Calculated properties

According to r²SCAN+D3(BJ), germanium tetrachloride in I-42m has a lowest ω_opt(Γ) (< 0 if imaginary) of 58.60 cm-1.